First-principles data

| Compound | Space group | Case | Functional | Remark | Result | observed |
|---|---|---|---|---|---|---|
| ScAuS2 | C2/m, No. 12 | - | DFT-r2SCAN | - | E above hull 105 meV per atom; cohesive energy of the solid 4.65 eV atom⁻¹; density ρ 5.68 g cm⁻³; ΔEf with SOC -1.300 eV atom⁻¹ | - |
| Sc11Ni4Al9 | Cmmm | - | DFT-r2SCAN | - | volume per atom 17.9 Å3/atom | - |
| MnSe | P63mc | at 300 K | DFT-r2SCAN | - | ω at 50% κph accumulation (100 nm grains) 52 cm-1; ω at 90% κph accumulation (100 nm grains) 114 cm-1 | - |
| CuH10As4O16 | P-1, No. 2 | - | r2SCAN+rVV10 | - | theoretical smallest valence-to-conduction band separation at the same k-point 1.96 eV | - |
| SrGeS2 | Pm, No. 6 | - | DFT-r2SCAN | - | phonon free energy Fph(50 K) 31 meV per atom; phonon free energy Fph(100 K) 27 meV per atom; phonon free energy Fph(298 K) -23 meV per atom; phonon free energy Fph(600 K) -158 meV per atom; phonon free energy Fph(1000 K) -398 meV per atom | - |
| CoN2 | P21/c | on the lattice of IrN2 | DFT-PBEsol | - | magnetization M 0.21 μB/atom | - |
| Y3LaO6 | C2, No. 5 | - | DFT-r2SCAN | - | n for E ∥ (θ = 33° from z, φ = 180° from x) 1.955; n for E ∥ (θ = 57° from z, φ = 0° from x) 1.959; refractive index for light polarized along the b axis 1.960 | - |
| ErLa2Rb3Se6 | C2/m, No. 12 | - | r2SCAN+rVV10 | - | effective electron mass in the b direction 0.58 m0; me* at 8° from a 0.59 m0; electron mass 8° off the ab-plane normal 0.70 m0 | - |
| BeS (beryllium sulphide) | P6_3mc, No. 186 | - | DFT-r2SCAN | - | linear pressure coefficient of Eg -21.4 meV/GPa; theoretical band-gap deformation potential dE_g/d ln V 2.08 eV; theoretical volume deformation potential of the minimum direct band gap 0.64 eV; B 97.4 GPa | BeS (F-43m): bulk modulus 105 GPa |
| RhNiF6 | R-3, No. 148 | - | DFT-r2SCAN | - | minimum rhodium–fluorine bond distance d_min 1.93 angstrom; minimum nickel–fluorine bond distance d_min 1.96 angstrom | - |
| alpha-bismuth octaborate | - | - | DFT-r2SCAN | - | hole Fröhlich parameter αh 5.54; averaged LO-phonon energy ELO 62 meV | - |
| BaAg6O4 | Pnna | - | DFT-r2SCAN | - | effective electron mass in the b direction 0.87 m0; me*[100] 1.1 m0; electron effective mass along c 2.5 m0 | - |
| TiHf4S10 | P-3m1, No. 164 | neutral interstitial S, 45-site supercell, all Δμ = 0 relative to the elemental phases | r2SCAN+D3(BJ) | - | defect formation enthalpy ΔHf 1.54 eV | - |
| monoclinic Y4Al2O9 | - | interstitial O | r2SCAN with HSE06 band edges | further charges may be stable | (2+/+) thermodynamic transition level above the valence band edge 0.43 eV; (2+/+) thermodynamic transition level below the conduction band edge 5.60 eV; (+/0) thermodynamic transition level above the valence band edge 1.10 eV; (+/0) thermodynamic transition level below the conduction band edge 4.93 eV; (0/2−) thermodynamic transition level above the valence band edge 2.30 eV; (0/2−) thermodynamic transition level below the conduction band edge 3.74 eV | - |
| AuGaSr2N | P4/mmm, No. 123 | - | DFT-PBEsol | - | bulk modulus K 58 GPa | - |
| V2ThCaO8 | I-4m2, No. 119 | - | DFT-r2SCAN | - | conduction-band effective mass 1.40 m0 | - |
| PbNiIrCd | F-43m, No. 216 | - | SevenNet-0 (machine-learned potential) | without LO-TO splitting | highest optical phonon frequency at Γ 125 cm-1 | - |
| Sn3Hf4Sc2N3 | C2/c, No. 15 | - | DFT-r2SCAN | - | minimum hafnium–nitrogen bond distance d_min 2.23 angstrom; minimum scandium–nitrogen bond distance d_min 2.26 angstrom; minimum scandium–tin bond distance d_min 3.02 angstrom | - |
| NbZr4CN4 | Cm, No. 8 | neutral interstitial C, 30-site supercell, all Δμ = 0 relative to the elemental phases | DFT-HSE06 | doubtful: it includes the strain energy of another functional's geometry | defect formation enthalpy ΔHf 4.07 eV | - |
| SnZrF6 | P2/c, No. 13 | missing F atom, at (x, y, z) = (0.11, 0.2, 0.03), Wyckoff 4g | r2SCAN+rVV10 with HSE06 band edges | further charges may be stable | (+/0) thermodynamic transition level above the valence band edge 3.49 eV; (+/0) thermodynamic transition level below the conduction band edge 1.54 eV | - |
| ZnAu2InBa | I-4m2, No. 119 | - | HSE12s+SOC | - | density of states within about 0.2 eV of the Fermi energy 0.441 states/eV per atom | - |
| GaAuLaCa | F-43m, No. 216 | - | PET-OMAD-S (machine-learned potential) | - | VRH shear modulus G 21.15 GPa; Young's modulus (Voigt–Reuss–Hill average) 56.69 GPa; elastic stiffness coefficient c11 75.04 GPa; elastic stiffness coefficient c12 51.15 GPa; elastic stiffness coefficient c44 30.99 GPa; isotropic Poisson ratio (VRH) 0.340 | - |
| SnS2 (tin(IV) sulfide) | Pnma, No. 62 | - | r2SCAN+rVV10 | - | density ρ 4.42 g cm⁻³; energy above the lowest-energy combination of other phases 24 meV per atom; cohesive energy of the solid 3.70 eV atom⁻¹ | SnS2 (P-3m1): cohesive energy 3.49 eV per atom (heats of formation); SnS2 (α): density 4.5 g/cm³ |
| Nb2Ru4TiAl | P4/mmm | 1 + 1 superlattice | WC | - | theoretical band gap 0.00 eV | - |
| CrNa2KO4 | I-42m, No. 121 | - | r2SCAN+rVV10 | doubtful: it includes the strain energy of another functional's geometry | formation energy from the elements -2.04 eV atom⁻¹ | - |
| W2FeLi2O8 | P-1, No. 2 | - | r2SCAN+U | - | magnetization M 0.00 μB/atom | - |
| MgCd2O3 | Cmc21 | - | r2SCAN + spin-orbit coupling | The undoped crystal's own electrons and holes change the coefficient by 10 μV/K or more up to 10¹⁸ per cm³ at 900 K, and the second set's often at heavier doping and lower temperature too. Those values hang on the gap, and on giving electrons and holes the same relaxation time. r2SCAN usually makes a gap too narrow. HSE06 gives these bands a gap of 2.27 eV | thermopower S (undoped, a direction, 900 K) -632 μV/K; intrinsic Seebeck coefficient along the b axis at 900 K -627 μV/K; intrinsic Seebeck coefficient along the c axis at 900 K -645 μV/K | - |
| Al2Zn3Se6 | R3, No. 146 | - | DFT-r2SCAN | signs depend on the cell's orientation | ionic contribution to the electro-optic coefficient r33 -0.21 pm/V; ionic contribution to the electro-optic coefficient r51 0.29 pm/V; ionic contribution to the electro-optic coefficient r13 0.12 pm/V; ionic contribution to the electro-optic coefficient r11 0.28 pm/V; ionic contribution to the electro-optic coefficient r41 0.14 pm/V; ionic contribution to the electro-optic coefficient r22 -0.07 pm/V | - |
| B3N2P | C222 | at 1.5 GPa | DFT-HSE06 | - | theoretical band gap 2.40 eV | - |
| Tl5K3Br8 | R-3m, No. 166 | - | r2SCAN+rVV10 | - | minimum potassium–bromine bond distance d_min 3.26 angstrom; minimum thallium–bromine bond distance d_min 3.29 angstrom | - |
| Be2NaCs3F8 | P-3m1, No. 164 | - | r2SCAN shifted to the HSE06 gap | - | E_onset (direct absorption, α = 1/μm) 9.40 eV; theoretical absorption onset relative to the band gap 0.39 eV; E_onset (direct absorption, α = 10/μm) 10.06 eV; α at 589 nm (direct transitions only) 0.00 per μm; ideal solar cell efficiency for a 0.5 μm thick absorber with direct absorption only 0.0 % | - |
| Bi2SnLa | P4/mmm, No. 123 | - | r2SCAN+rVV10 | - | theoretical band gap 0.00 eV | - |